Computed values

monoclinic BiTeS in C2/m
functional: PET-OMAD-S (machine-learned potential)
unit cell volume (Z = 4): 359.4 Å³
volume per atom: 29.95 Å³

Y2Cu4As5 in I4/mmm
functional: PET-OMAD-S (machine-learned potential)
cell volume V: 378.5 Å³
number of atoms in the cell: 22

monoclinic C₄H₁₂CuN₁₀O₈ in P2₁/c
functional: r2SCAN+rVV10
cell volume: 621.6 Å³
number of formula units Z: 2

tetragonal ZrCdIn₂ in P4/mmm
functional: TM
unit cell volume (Z = 1): 84.19 Å³
volume per atom: 21.05 Å³

hexagonal ScAgGe in P6̄2m
functional: DFT (r2SCAN)
conventional cell volume (9 atoms): 165.4 Å³
volume per atom: 18.38 Å³

rhombohedral Mg₅In in R3
functional: DFT (r2SCAN)
volume of the conventional unit cell (hexagonal axes, Z = 9): 1257 Å³

rhombohedral CrPt₂Sn₄ in R3̄m
functional: DFT (r2SCAN)
volume of the conventional unit cell (hexagonal axes): 454.6 Å³
number of formula units Z: 3

orthorhombic TaW₃Al₁₂ in Immm
functional: EAM (force field)
volume of the unit cell: 536.8 Å³
number of formula units Z: 2

Sc3Al2GaN6 in P3m1
functional: DFT (PBEsol)
volume of the conventional unit cell: 148.9 Å³
number of atoms in the cell: 12

SiGe in I212121
functional: PET-OMat-S (machine-learned potential)
unit cell volume (16 atoms): 351.1 Å³
volume per atom: 21.95 Å³

monoclinic La₇YO₁₂ in C2/c
functional: hybrid DFT (HSE06)
volume of the conventional unit cell: 1426 Å³
number of atoms in the cell: 80

hexagonal Hf₃Si₃N₈ in P6̄
functional: PET-OMAD-S (machine-learned potential)
conventional cell volume: 187.4 Å³
number of formula units Z: 1

tetragonal Cs₂PtI₂Cl₄ in I4/mmm
functional: r2SCAN+rVV10
cell volume (Z = 2): 574.9 Å³
volume per atom: 31.94 Å³

AgAlGeO4 in I-4
functional: DFT (r2SCAN)
unit-cell volume (Z = 6): 601.4 Å³

δ-AuSn
functional: DFT (r2SCAN)
cell volume: 91.63 Å³
number of formula units Z: 2

monoclinic Ag₂HgSiSeTe₃ in Cm
functional: DFT (LDA)
cell volume V (16 atoms): 455.5 Å³

Cs2BeO2 in I4/mmm
functional: DFT (PBEsol)
cell volume V: 234.1 Å³
number of atoms in the cell: 10

B2 IrGa
functional: DFT (r2SCAN)
unit-cell volume: 27.79 Å³
number of formula units Z: 1

ScPtBi in F-43m
functional: DFT (r2SCAN)
cell volume: 273.0 Å³
number of formula units Z: 4
volume per atom: 22.75 Å³

CaCeCoO4 in Aem2
functional: MACE-MPA-0 (machine-learned potential)
volume of the unit cell (Z = 4): 363.5 Å³
volume per atom: 12.98 Å³

TeAsCl in P3m1
functional: DFT (LDA)
cell volume (Z = 1): 74.86 Å³

Cd7HgS7Se in R3m
functional: SevenNet-l3i5 (machine-learned potential)
unit-cell volume (hexagonal axes): 1284 Å³
number of formula units Z: 3

Na3LiI4 in R-3m
functional: DFT (PBE)
cell volume (hexagonal axes): 788.7 Å³
number of formula units Z: 3

rhombohedral Sr₃NiIrO₆ in R3̄c
functional: DFT (r2SCAN)
volume of the unit cell (hexagonal axes, Z = 6): 887.7 Å³